Computed values

Calculations on Ag2 F6 Te1 (space group P4_2/mnm) with DFT-r2SCAN yield a hole effective mass in the ab plane of 1.6 m_e.
With r2SCAN with HSE06 band edges, we obtain for Y-site Pm (Pm_Y) in Cu1 Se2 Y1 (space group C2/m) (growth conditions most conducive to defect formation) a defect formation energy E^f for a mid-gap Fermi level of 0.18 eV.
Calculations on the (10-10) surface of Hf6GaBi2 (space group P-62m) (19.7 Å film) with DFT-PBEsol yield an electron work function of 3.9 eV.
With r2SCAN+rVV10, we obtain for C1 Se2 Ta2 (space group R-3m) a volume of 17 Å³ per atom.
Calculations on Cr1 H1 O4 Ti1 (space group Pmc2_1) with r2SCAN+U shifted to the HSE06 gap yield a refractive index n (λ → ∞) of 2.14, an electronic part of the relative permittivity (εel) of 4.58, an index of refraction n for 589 nm light of 2.21, a birefringence Δn at long wavelengths of 0.115, a refractive-index anisotropy at 589 nm of 0.123 and an Abbe number Vd of 22.
Calculations on Al7 La6 Pd16 (space group Fm-3m) with DFT-r2SCAN (remark: the magnetic order is undecided) yield a maximum local moment m_max of 0.04 μ_B, a magnetic polarization J of 0.02 T and a Fermi-level spin polarization magnitude of 2 %.
Calculations on Cs2 Ge1 Li2 O4 (space group P-1) with DFT-r2SCAN yield a square root of the per-axis mean-square displacement (MSD) of Cs at 298 K of 0.141 Å, a square root of the per-axis mean-square displacement (MSD) of Li at 298 K of 0.120 Å, a square root of the per-axis mean-square displacement (MSD) of Ge at 298 K of 0.093 Å and a square root of the per-axis mean-square displacement (MSD) of O at 298 K of 0.120 Å.
Calculations on holes in BaMgF4 (space group Cmcm) with HSE06 with spin–orbit coupling (remark: The holes are so heavy that they may hop rather than move in bands, which the calculation assumes) yield a Seebeck coefficient at 300 K and a carrier concentration of 1e+18 cm⁻³ of 760 μV K⁻¹, a Seebeck coefficient at 300 K and a carrier concentration of 1e+19 cm⁻³ of 563 μV K⁻¹, a Seebeck coefficient at 300 K and a carrier concentration of 1e+20 cm⁻³ of 371 μV K⁻¹ and a Seebeck coefficient at 300 K and a carrier concentration of 1e+21 cm⁻³ of 205 μV K⁻¹.
Calculations on GeAs2Te4 (space group Pnma) with r2SCAN+rVV10 yield a 4s orbital population per Ge atom (occupied states) of 1.9, an occupied Ge 4s band centre relative to the VBM of -7.19 eV, a 4p orbital population per Ge atom (occupied states) of 2.2, an occupied Ge 4p band centre relative to the VBM of -3.49 eV, a 4s orbital population per As atom (occupied states) of 1.9 and an occupied As 4s band centre relative to the VBM of -10.69 eV.
Calculations on Ge2 La6 Sn1 (space group Immm) with DFT-r2SCAN yield a Fermi-level DOS including spin-orbit effects of 0.74 per eV per atom.
Calculations on Ir1 O6 Sc1 Sr1 (space group P312) with DFT-r2SCAN yield a logarithmic volume derivative of the magnetic moment of 0.01 and an incompressibility K of 84.0 GPa.
With r2SCAN with spin–orbit coupling, we obtain for Cs2 K1 Sb1 (space group P6_3/mmc) a spin-orbit-induced spin splitting in the valence band of 0.00 meV, a coefficient α of the SOC-induced valence-band spin splitting of 0.00 eV Å, a CB spin splitting of 0.00 meV and a SOC-induced spin-splitting parameter α (conduction band) of 0.00 eV Å.
With r2SCAN+rVV10, we obtain for a film of Zn(0001) on ZrSiO4(101) (zircon type) an interfacial separation of 2.31 Å.
Calculations on a native Sc interstitial (Sc_i) in Mo1 O12 Sc6 (space group R-3) with r2SCAN with HSE06 band edges (remark: further charges may be stable) yield a number of unpaired electrons (q = +3) of 0.00 and a number of unpaired electrons (q = +2) of 1.
Calculations on Ca2 Cu7 Zn3 (space group P2/m) with DFT-r2SCAN yield a 3d orbital population per Cu atom (occupied states) of 9.8, a DOS-weighted average of E − EF over occupied Cu 3d states of -3.17 eV, a 3d orbital population per Zn atom (occupied states) of 10 and a DOS-weighted average of E − EF over occupied Zn 3d states of -7.59 eV.
With DFT-r2SCAN, we obtain for Rh4 Sn1 Zn3 (space group R-3m) a B0 of 192 GPa.